## Co3Al2Si3O12 (Ia-3d)
vdW-DF-cx results
remark: in its own antiferromagnetic order
total magnetic moment: 0.00 μB per formula unit

## tetragonal FeNiZn₂ (P4/mmm)
HSE06 results
total magnetic moment per formula unit: 2.71 μB

## trigonal Zr₂Nb₂C₃Cl₂ (P-3m1)
r2SCAN+rVV10 results
net magnetic moment: 0.00 μB per formula unit

## rhombohedral PbSe (R-3c)
PBE results
net magnetic moment per f.u.: 0.00 Bohr magnetons

## monoclinic CaFe₂F₁₀ (Pc)
r2SCAN+U results
net moment: 0.00 μB/formula unit

## Zr3Ta2Ga3C (P4/mmm)
r2SCAN results
magnetic moment per formula unit: 0.00 μB

## orthorhombic Co₃Cu₃Sn₂ (Pmm2)
PBE results
remark: another spin order may be lower
net moment per formula unit: 2.06 μB

## cubic Pb₂CrTaO₆ (Fm-3m)
r2SCAN results
total spin moment: 0.00 μB per formula unit

## hexagonal Al₃NbN₄ (P6₃/mmc)
r2SCAN results
net moment: 0.00 μB/formula unit

## PtTiF4 (P21/c)
r2SCAN+U results
remark: the magnetic order is undecided
net magnetic moment per f.u.: 0.03 Bohr magnetons

## triclinic MgZrSnO₄ (P-1)
r2SCAN+rVV10 results
total spin moment: 0.00 μB/formula unit

## SrRu2O6 (R32)
r2SCAN results
total magnetization: 0.00 μB per formula unit

## cubic Rb₂TaMnF₆ (Fm-3m)
PBEsol results
remark: doubtful: a reported test of magnetic order or of stability may not show what is said of it; another spin order may be lower
net moment: 2.08 μB/formula unit

## tetragonal BaTbMgFeO₅ (P4mm)
HSE06 results
remark: 4f moments left out
magnetic moment: 0.00 μB/formula unit

## trigonal YAg₃In₂ (P-3m1)
r2SCAN results
magnetic moment per formula unit: 0.00 μB

## CrSbF6 (R-3)
r2SCAN results
remark: another spin order may be lower
net magnetic moment: 3.00 μB/formula unit

## tetragonal Mg₁₅HgZn₁₆S₃₂ (I-4m2)
r2SCANh results
magnetic moment per formula unit: 0.00 μB

## MoPt2-type VPt2 (Immm)
r2SCAN results
net magnetic moment: 0.00 μB/formula unit

## rhombohedral Hf₂Re₅Al₃ (R-3m)
r2SCAN results
total spin moment: 0.00 μB per formula unit

## cubic K₂CdZnF₆ (Fm-3m)
PBEsol results
total spin moment per formula unit: 0.00 μB

## Mg2RhCuSb2 (P-4m2)
r2SCAN+rVV10 results
net moment per formula unit: 0.00 μB

## monoclinic K₆V₂O₇ (P2₁/c)
PBE+U results
magnetic moment: 0.00 μB per formula unit

## cubic FeNi₃Be₄ (Im-3m)
r2SCAN results
remark: the magnetic order is undecided
magnetic moment: 0.00 μB/formula unit

## triclinic Ca₂MnN₃ (P-1)
PBEsol+SOC results
net moment per formula unit: 0.03 μB